* calcium chromite spinel: r2SCAN+U (remark: the crystal is unstable) energy liberated by reaction with solid H2O 0.35 eV per molecule